Calculated properties

| compound | space group | functional | result |
|---|---|---|---|
| Sr₄H₃F₅ | P-43m, No. 215 | PBEsol | unit cell volume 192.2 Å³; number of atoms in the cell 12 |
| InAl3P2As2 | R3m | PET-OMat-S+D3(BJ) (machine-learned potential) | unit cell volume (hexagonal axes) 546.0 Å³; number of formula units Z 3 |
| Ge2Si | C2 | PBEsol | cell volume (Z = 8) 467.1 Å³ |
| Y2Ir5GaB2 | P4/mbm | r2SCAN | unit-cell volume (20 atoms) 286.6 Å³ |